Crystal & Space group & System & Method & Remark & Result \\
\hline
Hg2Ag2BaO4 & P4/nbm, no. 125 & - & r²SCAN with spin–orbit coupling & - & intrinsic conductivity per unit relaxation time (σ/τ) at T = 900 K 0.0011 ×10¹⁸ per Ω m s \\
CdPtMg2Sr & I4mm, no. 107 & at the lattice parameters of SrMg2PtIn & r²SCAN+SOC & - & DOS within ~0.2 eV of EF 0.470 states/eV per atom \\
In2Y6ON & Fm-3m, no. 225 & - & r2SCAN meta-GGA & - & Y-4d N(EF) per eV per Y atom 0.72; In-5s N(EF) per eV per In atom 0.00; In-5p N(EF) per eV per In atom 0.013; O-2p N(EF) per eV per O atom 0.040; N-2p N(EF) per eV per N atom 0.025 \\
Ta2Ba3O3S4 & P6_3, no. 173 & - & CHGNet 0.3.0 (machine-learned potential) & - & V/N 24 A^3/atom \\
Nb2SnSrO8 & C2/m, no. 12 & - & r2SCAN meta-GGA & - & V/N 16 A^3/atom \\
AgCo2La & P4/mmm, no. 123 & - & DFT-LDA & - & DOS within ~0.2 eV of EF 1.279 states/eV per atom; average Fermi velocity 2.067 10⁵ m/s; near-EF spin polarization -77.53 %; largest single-site spin moment (m_max) 0.666 μB \\
FeNb2C & P6_3/mmc, no. 194 & - & r2SCAN meta-GGA & - & formation energy per atom -0.2 eV atom⁻¹ \\
ScPd4Au & F-43m & - & WC & - & DOS within ~0.2 eV of EF 0.625 states/eV per atom \\
KC2N3 & P2_1/c, no. 14 & - & r2SCAN meta-GGA & - & hull distance 0.0 meV/atom; E_coh per atom 5.33 eV atom⁻¹; ρ 1.92 g/cm³ \\
VNaS2F2 & P2_1/m, no. 11 & - & HSE06 hybrid DFT & - & max abs(m) in V atomic spheres 1.02 μB \\
BiGaPd2Hf2 & I-42d, no. 122 & - & HSE06 hybrid DFT & - & theoretical direct band gap 0.49 eV; theoretical band gap including spin-orbit coupling 0.49 eV; theoretical minimum direct band gap with spin-orbit coupling 0.49 eV \\
TiHfSi2 & Pmn2_1, no. 31 & - & HSE06 hybrid DFT & - & theoretical band gap 0.0 eV \\
Ni2Fe3WP6O24 & R3, no. 146 & - & r²SCAN+U & - & bulk/shear modulus ratio 2.45; longitudinal acoustic velocity 7.50 km/s; transverse elastic wave velocity vt 3.86 km/s; mean sound speed 4.32 km/s; θ_Debye 561 K; minimum lattice thermal conductivity 1.6 W m⁻¹ K⁻¹ \\
melt-quenched amorphous Si0.59Sc0.24Ta0.12Sr0.05O1.672N0.145 & - & - & a learned potential & - & mass density 3.448 g/cm³; total atom concentration 71.127 atoms/nm³; average cation coordination 4.695 \\
AgMnLa2As2O2 & P-4m2, no. 115 & evaluated at temperature T = 300 K & r2SCAN meta-GGA & - & 50% thermal conductivity accumulation frequency at 100 nm grain size 80 cm⁻¹; 90% thermal conductivity accumulation frequency at 100 nm grain size 358 cm⁻¹ \\
WNaN2 & P6_3/mmc, no. 194 & - & r2SCAN meta-GGA & the magnetic order is undecided & site magnetic moment (max.) 0.19 μB; Js 0.14 T; unsigned degree of spin polarisation at EF 66 %; min(E_non-FM) − EFM 0.0 meV per magnetic atom \\
Mg4GeSi & R-3m & - & perturbation theory (r²SCAN) & - & electronic dielectric constant supplied to AMSET 12.8 \\
V2HfSr3O9 & C2, no. 5 & - & r²SCAN+U & - & single-crystal elastic constant C44 102 GPa; single-crystal elastic constant C55 106 GPa; single-crystal elastic constant C66 100 GPa; single-crystal elastic constant C15 -3.4 GPa; single-crystal elastic constant C25 11.0 GPa; single-crystal elastic constant C35 4.3 GPa \\
Pt2Nb & Immm, no. 71 & - & PBEsol with spin–orbit coupling & - & SC gap 0.042 meV; London penetration depth λL 39 nm; coherence length ξ 2200 nm; electronic specific heat coefficient γ including electron-phonon enhancement 5.2 mJ/(K² mol of formula units); density of states at the Fermi level for both spins 0.53 per eV per atom; unscreened plasma frequency 5.9 eV \\
Mo2NpO6 & P4_2/mnm, no. 136 & - & r²SCAN+U & - & Js 0.71 T; Fermi-level spin polarization 100 % \\
Pb2AtBr3 & P3m1, no. 156 & - & r²SCAN+rVV10 & - & formation energy per atom -0.9 eV atom⁻¹ \\
RuTlF6 & R-3m & (11-20) surface, 7.7 Å film & SCAN+rVV10 & - & largest single-site spin moment (m_max) 2.143 μB \\
ZnCuPdMg3Y3 & P-6, no. 174 & - & r2SCAN meta-GGA & - & unscreened plasma frequency 3.7 eV; root mean square electron velocity on the Fermi surface 0.39 ×10⁶ m/s; density of states at the Fermi level for both spins 0.76 per eV per atom; Eliashberg coupling constant λ 0.44; transport electron-phonon coupling constant 0.48; phonon energy at 50% of the integrated transport EPC strength λtr 13 meV \\
In2MgSe4 & I-42m, no. 121 & - & PET-MAD-S 1.6 (machine-learned potential) & - & formation energy per atom -0.9 eV atom⁻¹ \\